formula & symmetry & case & functional & result & measured \\
\hline
NbCrN & P4/nmm & - & OFR2 & density of states within about 0.4 eV of the Fermi energy 0.386 states/eV per atom & - \\
V$_{3}$Co$_{2}$Ir & C2/m & - & vdW-DF3-opt2 & density of states within about 0.4 eV of the Fermi energy 1.159 states/eV per atom & - \\
Pt4S3Se3Te2 & Cm & +1.8% shear strain between [100] and [010] & r²SCAN+D3(BJ) & density of states within about 0.4 eV of the Fermi energy 0.283 states/eV per atom; elastic strain energy 0.961 meV/atom; tangential stress 0.829 GPa & - \\
ScCo4Al & F-43m & Ni substituting for Co, 1 in 16 & SOGGA11 & density of states within about 0.4 eV of the Fermi energy 1.271 states/eV per atom; spin polarization ratio near the Fermi energy -35.13 %; net spin magnetization integrated over the cell 10.43 Bohr magnetons; maximum local spin moment 0.803 Bohr magnetons & - \\
Hf$_{2}$TiPd$_{2}$Ni$_{2}$Sb$_{4}$ & Pm & at p = 4 GPa & DFT (r2SCAN) & density of states within about 0.4 eV of the Fermi energy 0.356 states/eV per atom & - \\
Hf$_{3}$ZrMo$_{2}$N$_{6}$ & P$\bar{6}$m2 & - & rVV10 & density of states within about 0.4 eV of the Fermi energy 0.557 states/eV per atom & - \\
V$_{3}$Mn$_{2}$Co & P4/mmm & - & DFT-PBEsol & density of states within about 0.4 eV of the Fermi energy 0.815 states/eV per atom; spin polarization ratio near the Fermi energy 25.50 %; maximum local spin moment 1.102 Bohr magnetons & - \\
K2NbCl2Br4 & C2/m & - & MVS & density of states within about 0.4 eV of the Fermi energy 0.794 states/eV per atom & - \\
Ir$_{2}$CuPtAl$_{4}$ & C222 & - & DFT (LDA) & density of states within about 0.4 eV of the Fermi energy 0.309 states/eV per atom; ΔE$_{mix}$ vs. Cmme IrCuAl$_{2}$ and Cmme IrPtAl$_{2}$ -27.64 meV/atom & - \\
La$_{2}$Cu$_{2}$GeSn & P$\bar{6}$m2 & neutral tin-on-germanium antisite defect (Sn$_\text{Ge}$), 24-atom supercell & DFT (r2SCAN) & density of states within about 0.4 eV of the Fermi energy 0.426 states/eV per atom & - \\
manganese mononitride (MnN) & I4/mmm & +1% biaxial strain parallel to (001) & DFT-PBEsol & density of states within about 0.4 eV of the Fermi energy 0.516 states/eV per atom; maximum local spin moment 2.953 Bohr magnetons; magnetocrystalline anisotropy K per atom (K > 0 for an easy axis) 0.020 meV/atom; magneto-crystalline anisotropy energy (MAE) per volume (positive values favour an easy axis) 0.379 MJ/m³; atomic orbital magnetic moment (most magnetic element) -0.003 Bohr magnetons; elastic strain energy 2.532 meV/atom & unstrained MnN (θ, tetragonally distorted rocksalt, I4/mmm): ordered moment 3.3 μB (for Mn, 298 K, neutron powder diffraction) \\
GdMnFeSi$_{2}$ & I$\bar{4}$m2 & - & PBEsol+SOC & density of states within about 0.4 eV of the Fermi energy 0.710 states/eV per atom; maximum local spin moment 6.747 Bohr magnetons; maximum magnitude of the site-projected orbital moment 0.037 Bohr magnetons & - \\